* thallium neptunium tungsten oxide (Tl2NpW3O12) (R-3m): DFT-r2SCAN convex hull distance ΔE_hull 52 meV/atom, cohesive energy (E_coh) 6.00 eV/atom, crystal density 7.79 g/cm^3, ΔHf (incl. SOC) -2.274 eV/atom
* potassium sodium thallium oxide (K2Na3TlO4) (Pnnm): DFT-r2SCAN convex hull distance ΔE_hull 6 meV/atom, cohesive energy (E_coh) 3.16 eV/atom, crystal density 4.08 g/cm^3, ΔHf (incl. SOC) -1.316 eV/atom
* TlBaVSe4 (P21/m): r2SCAN+rVV10 convex hull distance ΔE_hull 0.0 meV/atom, cohesive energy (E_coh) 4.09 eV/atom, crystal density 5.60 g/cm^3, ΔHf (incl. SOC) -1.168 eV/atom
* cesium potassium plutonium chloride (Cs2KPuCl6) (P2_1/c): r2SCAN+U convex hull distance ΔE_hull 0.0 meV/atom, crystal density 3.50 g/cm^3
* AlHBr4 (C2/c): r2SCAN+rVV10 convex hull distance ΔE_hull 58 meV/atom, cohesive energy (E_coh) 2.86 eV/atom, crystal density 3.42 g/cm^3
* PuPO (Cmcm): DFT-r2SCAN convex hull distance ΔE_hull 0.0 meV/atom, cohesive energy (E_coh) 5.48 eV/atom, crystal density 9.75 g/cm^3
* silver nickel fluoride (AgNiF6) (R-3): r2SCAN+U convex hull distance ΔE_hull 26 meV/atom, crystal density 4.75 g/cm^3
* potassium sodium iron iodide (KNaFe2I8) (C2/m): r2SCAN+U+rVV10 convex hull distance ΔE_hull 85 meV/atom, crystal density 3.89 g/cm^3, ΔHf (incl. SOC) -0.654 eV/atom